r²SCAN+rVV10 predicts that monoclinic C$_{4}$H$_{6}$ClCuN$_{10}$ (space group P2/c) (remark: has imaginary modes) has a phonon ω$_{min}$ (imaginary modes negative) of -39 cm-1, a highest phonon frequency ω$_{max}$ of 3173 cm-1 and a highest LO phonon frequency at Γ of 3173 cm-1.
DFT (r2SCAN) gives tetragonal KH$_{2}$PO$_{4}$ (remark: has imaginary modes) a phonon ω$_{min}$ (imaginary modes negative) of -749 cm-1, a highest phonon frequency ω$_{max}$ of 1428 cm-1 and a highest LO phonon frequency at Γ of 1428 cm-1.
DFT (r2SCAN) predicts that orthorhombic BaPdAs$_{2}$ (space group Cmcm) (remark: has imaginary modes) has a phonon ω$_{min}$ (imaginary modes negative) of -11 cm-1 and a highest phonon frequency ω$_{max}$ of 193 cm-1.
DFT (r2SCAN) predicts that tetragonal LaPd$_{2}$Sb$_{2}$ (space group P4/nmm) (remark: has imaginary modes) has a phonon ω$_{min}$ (imaginary modes negative) of -27 cm-1 and a highest phonon frequency ω$_{max}$ of 202 cm-1.
r²SCAN+rVV10 gives rhombohedral Sb$_{2}$TeS$_{2}$ (space group R3m) (remark: has imaginary modes) a phonon ω$_{min}$ (imaginary modes negative) of -47 cm-1, a highest phonon frequency ω$_{max}$ of 256 cm-1 and a highest LO phonon frequency at Γ of 254 cm-1.
DFT (r2SCAN) gives tetragonal CuMgZnF$_{6}$ (space group P4$_{2}$nm) (remark: has imaginary modes) a phonon ω$_{min}$ (imaginary modes negative) of -20 cm-1, a highest phonon frequency ω$_{max}$ of 578 cm-1 and a highest LO phonon frequency at Γ of 574 cm-1.
r²SCAN+U+rVV10 predicts that monoclinic FeCl$_{2}$ (space group C2/m) (remark: has imaginary modes) has a phonon ω$_{min}$ (imaginary modes negative) of -179 cm-1, a highest phonon frequency ω$_{max}$ of 299 cm-1 and a highest LO phonon frequency at Γ of 295 cm-1.
DFT (r2SCAN) predicts that InS (space group I4/mmm) (remark: has imaginary modes) has a phonon ω$_{min}$ (imaginary modes negative) of -49 cm-1 and a highest phonon frequency ω$_{max}$ of 316 cm-1.